First-principles data

Within HSEsol, Ba$_3$GaN$_3$ (#62) is found to have a conventional cell volume (Z = 4) of 618.5 Å³. Al$_3$SeS$_3$ (#217) was studied in r2SCAN, where its volume of the unit cell equals 1021 Å³ and its number of formula units Z equals 8. Within PBEsol, TiNbP$_2$ (#164) is found to have a unit cell volume (Z = 1) of 61.34 Å³ and a volume per atom of 15.34 Å³. WCl$_6$ (#229) was studied in LDA, where its unit cell volume equals 432.7 Å³ and its number of atoms in the cell equals 14. Within r2SCAN+rVV10, Mg$_4$AuTl (#97) is found to have a conventional cell volume of 262.8 Å³ and a number of formula units Z of 2. Within PBEsol, CrIn$_2$Se$_4$ (#74) is found to have a volume of the conventional unit cell of 688.3 Å³ and a number of formula units Z of 4. Within r2SCAN, Rb2PdH4 (P42/mnm) is found to have a unit cell volume (Z = 2) of 294.7 Å³. Within r2SCAN, CsKTe (P4/nmm) is found to have a volume of the unit cell (Z = 2) of 287.3 Å³. Within LDA, Cs$_2$BaSrTe$_2$F$_2$ (#99) is found to have a unit cell volume of 239.7 Å³ and a number of formula units Z of 1. Nb$_2$O$_3$ (#15) was studied in PBEsol, where its volume of the conventional unit cell equals 222.1 Å³ and its number of atoms in the cell equals 20. Within r2SCAN, Mg$_6$CdZnO$_8$ (#123) is found to have a unit cell volume of 160.0 Å³, a number of formula units Z of 1 and a volume per atom of 10.00 Å³. Within HSE06, Au$_2$Cu$_3$In (#187) is found to have a conventional cell volume of 96.83 Å³, a number of atoms in the cell of 6 and a volume per atom of 16.14 Å³. cubic perovskite KCoF$_3$ was studied in revPBE, where its cell volume V (Z = 1) equals 73.05 Å³. Within MACE-MPA-0+D3(BJ) (machine-learned potential), ScOBr (#12) is found to have a unit-cell volume (Z = 8) of 462.8 Å³. Within r2SCAN, VNiSi (#216) is found to have a unit cell volume of 161.6 Å³ and a number of formula units Z of 4. Within PET-OMAD-S (machine-learned potential), SrSnSeS (Cm) is found to have a cell volume of 432.7 Å³ and a number of formula units Z of 4. TaW$_5$Li$_4$ (#65) was studied in LDA, where its conventional cell volume (20 atoms) equals 303.0 Å³. Hg$_2$SeTe (#156) was studied in PBE, where its conventional cell volume equals 135.5 Å³, its number of atoms in the cell equals 4 and its volume per atom equals 33.88 Å³. Within LDA, Al3NiPt (P3m1) is found to have a unit cell volume of 72.27 Å³, a number of atoms in the cell of 5 and a volume per atom of 14.45 Å³. Y2MgS4 (Cmc21) was studied in r2SCAN, where its unit-cell volume (28 atoms) equals 605.4 Å³. Within PBE, YCo$_2$B$_6$ (#12) is found to have a cell volume of 320.4 Å³, a number of formula units Z of 4 and a volume per atom of 8.900 Å³. Cd$_2$Hg$_6$S$_7$Se (#8) was studied in Stillinger-Weber (force field), where its cell volume (32 atoms) equals 813.1 Å³. MnGa$_4$ (#229) was studied in SCAN, where its conventional cell volume (10 atoms) equals 170.0 Å³. WO$_2$ (#139) was studied in BEEF-vdW, where its cell volume (6 atoms) equals 61.28 Å³. NaTcO(AsO$_4$) (#33) was studied in r2SCAN, where its unit cell volume (Z = 8) equals 903.0 Å³. Sn2S3Se (Cm) was studied in PBE+D3(BJ), where its unit-cell volume (24 atoms) equals 558.4 Å³. Within r2SCAN, ScGaN$_2$ (#59) is found to have a unit-cell volume of 83.26 Å³ and a number of formula units Z of 2. Within r2SCAN+rVV10, Sb$_8$O$_8$BrCl$_3$F$_4$ (#1) is found to have a cell volume (24 atoms) of 461.0 Å³. Within PET-OMat-S (machine-learned potential), Ba$_2$MnFeO$_6$ (#123) is found to have a unit cell volume (10 atoms) of 130.2 Å³ and a volume per atom of 13.02 Å³. Within r2SCAN+SOC, Sr$_2$Pd$_2$Au$_2$Si$_3$Ge (#5) is found to have a unit-cell volume of 388.4 Å³, a number of formula units Z of 2 and a volume per atom of 19.42 Å³. CdHgSSe (#160) was studied in Stillinger-Weber (force field), where its volume of the conventional unit cell (hexagonal axes) equals 633.3 Å³, its number of formula units Z equals 6 and its volume per atom equals 26.39 Å³. Within PBEsol, WCoIr (Imm2) is found to have a unit cell volume of 79.96 Å³, a number of formula units Z of 2 and a volume per atom of 13.33 Å³.